{"formula": "BaO5PbS", "sg": "Cm", "xc": "r2SCAN meta-GGA", "cell volume (32 atoms) [Å³]": 534.7}
{"formula": "BeMg3SeTe2S", "sg": "Cm", "xc": "PET-OMat-S (machine-learned potential)", "cell volume (Z = 2) [Å³]": 427.0}
{"formula": "AsB2In2P3", "sg": "Pmm2", "xc": "PET-OMat-S (machine-learned potential)", "cell volume [Å³]": 149.5, "number of formula units Z": 1}
{"formula": "palladium nickel silicide PdNi3Si4", "sg": "R3", "xc": "GGA-PBE", "cell volume (hexagonal axes) [Å³]": 296.0, "number of atoms in the cell": 24}
{"formula": "Li-Tl-Pb compound Li2TlPb", "sg": "Fm-3m", "xc": "r2SCAN meta-GGA", "cell volume [Å³]": 341.0, "number of formula units Z": 4}
{"formula": "nickel silver bismuth antimonide Ni6Ag2BiSb", "sg": "Pmm2", "xc": "MACE-MPA-0 (machine-learned potential)", "cell volume (10 atoms) [Å³]": 159.4}
{"formula": "Ir-Zn compound Ir7Zn", "sg": "Fm-3m", "xc": "r2SCAN meta-GGA", "cell volume [Å³]": 454.3, "number of formula units Z": 4}
{"formula": "yttrium aluminum oxide YAlO", "sg": "P4/nmm", "xc": "r2SCAN meta-GGA", "cell volume (Z = 2) [Å³]": 117.1}
{"formula": "O7P2V", "sg": "Fdd2", "xc": "r2SCAN+U", "cell volume (80 atoms) [Å³]": 1028}
{"formula": "cesium iron chromium oxide CsFeCrO4", "sg": "I-4", "xc": "GGA-PBE", "cell volume (Z = 2) [Å³]": 283.2}
{"formula": "AGS", "sg": "P3m1", "xc": "r2SCAN meta-GGA", "cell volume (4 atoms) [Å³]": 75.51, "volume per atom [Å³]": 18.88}
{"formula": "ordered Zn0.75Cd0.25P2", "sg": "P1", "xc": "r2SCAN meta-GGA", "cell volume (12 atoms) [Å³]": 246.4, "volume per atom [Å³]": 20.53}